Calculated properties

- monoclinic Ca₆As₂PCl₃ (C2/m): r2SCAN+rVV10 n-type DOS effective mass 1.2 mₑ, effective density of states in the conduction band at 300 K 3.1e+19 cm⁻³, energy separation to the next conduction band 0.50 eV, hole eff. mass 1.8 mₑ, hole DOS effective mass 2.6 mₑ, effective valence band density of states (300 K) 1.1e+20 cm⁻³
- Mn3Pt12Sn (P4/mmm): r2SCAN meta-GGA magnetisation μ_0M 0.67 T, spin polarization P at the Fermi energy 11 %